Computed values

Crystal & Symmetry & Method & Long-wavelength birefringence in the independent-particle approximation & Independent-particle refractive index in the long-wavelength limit \\
\hline
BaBiO$_4$B & Pnma & r2SCAN with independent particles and HSE06's gap, at long wavelengths & 0.099 & 1.93 \\
NbTaHg$_2$O$_6$ & P3 & r2SCAN with independent particles and HSE06's gap, at long wavelengths & 0.184 & 2.12 \\